Computed values

When tetragonal Na₄Al₃Ge₃O₁₂(NO₂) (space group P4̄) is calculated with r²SCAN, the E_ST (hole) is 1.84 eV and the separation between the STH level and the top of the valence band is 3.74 eV. When tetragonal Li₂Ca₂IF₅ (space group P4/nmm) is calculated with r2SCAN+rVV10, the E_ST (hole) is 0.46 eV, the separation between the STH level and the top of the valence band is 1.36 eV and the activation energy for hole hopping is 0.01 eV. When monoclinic (NH₄)₃MgZn₄In₂F₁₅ (space group C2) is calculated with r²SCAN, the E_ST (hole) is 1.40 eV and the separation between the STH level and the top of the valence band is 2.98 eV. We ran r²SCAN on Ga2GeS (space group I-42d) (remark: no self-trapped carrier was found) and found that its E_ST (hole) is 0.00 eV.